First-principles data

crystal & space group & theory & result \\
\hline
BaPdAgSb$_{2}$ & I-4m2 & r2SCAN+rVV10 & maximum ρλ over the transport axes 23.3 ×10⁻¹⁶ Ω m² \\
Hf$_{2}$CoGe & Amm2 & DFT (r2SCAN) & maximum ρλ over the transport axes 36.7 ×10⁻¹⁶ Ω m² \\
Sr3Ca2Pt2 & C2/m & DFT (r2SCAN) & maximum ρλ over the transport axes 71.7 ×10⁻¹⁶ Ω m² \\
NiRu$_{2}$B$_{2}$ & P4/mbm & DFT (r2SCAN) & maximum ρλ over the transport axes 11.7 ×10⁻¹⁶ Ω m² \\
HfTiPd$_{2}$ & P4/mmm & DFT (r2SCAN) & maximum ρλ over the transport axes 14.3 ×10⁻¹⁶ Ω m² \\
La2CoNi & P21/m & DFT (r2SCAN) & maximum ρλ over the transport axes 86.6 ×10⁻¹⁶ Ω m² \\
Ti$_{4}$NbAl$_{3}$ & P4/mmm & DFT (r2SCAN) & maximum ρλ over the transport axes 56.5 ×10⁻¹⁶ Ω m² \\
CoRhPd & Cmcm & DFT (r2SCAN) & maximum ρλ over the transport axes 15.3 ×10⁻¹⁶ Ω m²; current spin polarisation P 31 % \\
Mg2IrZn2 & C2/c & DFT (r2SCAN) & maximum ρλ over the transport axes 23.9 ×10⁻¹⁶ Ω m² \\
Sc6InAs2Se3 & C2/m & DFT (r2SCAN) & maximum ρλ over the transport axes 30.8 ×10⁻¹⁶ Ω m² \\
La$_{2}$CoIr$_{4}$P$_{3}$ & P-4m2 & DFT (r2SCAN) & maximum ρλ over the transport axes 64.6 ×10⁻¹⁶ Ω m²; current spin polarisation P 35 % \\
HfTaW & Imma & DFT (r2SCAN) & maximum ρλ over the transport axes 10.9 ×10⁻¹⁶ Ω m² \\
Au$_{4}$Zn$_{3}$ & R-3m & DFT (r2SCAN) & maximum ρλ over the transport axes 10.8 ×10⁻¹⁶ Ω m² \\
RhCuAl$_{2}$ & P4/mmm & DFT (r2SCAN) & maximum ρλ over the transport axes 14.2 ×10⁻¹⁶ Ω m² \\
LaRh$_{2}$As$_{2}$ & I4/mmm & DFT (r2SCAN) & maximum ρλ over the transport axes 12.9 ×10⁻¹⁶ Ω m² \\
Li$_{2}$Mg$_{2}$IrAuIn$_{2}$ & P-4m2 & DFT (r2SCAN) & maximum ρλ over the transport axes 13.6 ×10⁻¹⁶ Ω m² \\
Pt$_{5}$Ge & C2/m & DFT (r2SCAN) & maximum ρλ over the transport axes 20.6 ×10⁻¹⁶ Ω m² \\
Y$_{3}$Ga$_{2}$Sn$_{3}$ & Cmcm & DFT (r2SCAN) & maximum ρλ over the transport axes 28.5 ×10⁻¹⁶ Ω m² \\
PdZn3 & Pmmn & DFT (r2SCAN) & maximum ρλ over the transport axes 14.1 ×10⁻¹⁶ Ω m² \\
MgNiIr & Imma & DFT (r2SCAN) & maximum ρλ over the transport axes 14.6 ×10⁻¹⁶ Ω m²; current spin polarisation P -1 % \\
HfPd$_{2}$Pt & I4/mmm & DFT (r2SCAN) & maximum ρλ over the transport axes 19.0 ×10⁻¹⁶ Ω m² \\
Rb$_{2}$NpIr$_{3}$O$_{12}$ & R-3m & DFT (r2SCAN) & maximum ρλ over the transport axes 186 ×10⁻¹⁶ Ω m²; current spin polarisation P -9 % \\
ThRuAl & Pnma & DFT (r2SCAN) & maximum ρλ over the transport axes 45.8 ×10⁻¹⁶ Ω m² \\
Y$_{5}$Pd$_{2}$Ag & I4/mcm & DFT (r2SCAN) & maximum ρλ over the transport axes 30.8 ×10⁻¹⁶ Ω m²; current spin polarisation P 2 % \\
NiAl$_{2}$ & I4/mmm & DFT (r2SCAN) & maximum ρλ over the transport axes 14.1 ×10⁻¹⁶ Ω m² \\
Y$_{2}$MgZn$_{2}$ & Cmmm & DFT (r2SCAN) & maximum ρλ over the transport axes 16.0 ×10⁻¹⁶ Ω m² \\
Ca$_{2}$Pd$_{3}$ZnSn$_{4}$ & P-4m2 & DFT (r2SCAN) & maximum ρλ over the transport axes 20.9 ×10⁻¹⁶ Ω m² \\
Fe$_{5}$NiSi$_{2}$ & P-4m2 & DFT (r2SCAN) & maximum ρλ over the transport axes 9.64 ×10⁻¹⁶ Ω m²; current spin polarisation P 77 % \\
Zr2Pd9In & P4/mmm & DFT (r2SCAN) & maximum ρλ over the transport axes 37.5 ×10⁻¹⁶ Ω m² \\
ScRh$_{4}$Sn$_{3}$ & I4/mmm & DFT (r2SCAN) & maximum ρλ over the transport axes 27.3 ×10⁻¹⁶ Ω m² \\
Y$_{3}$Au$_{4}$Si$_{4}$ & Immm & DFT (r2SCAN) & maximum ρλ over the transport axes 58.2 ×10⁻¹⁶ Ω m² \\
FeCo$_{4}$ & I4/m & DFT (r2SCAN) & maximum ρλ over the transport axes 7.11 ×10⁻¹⁶ Ω m²; current spin polarisation P 62 % \\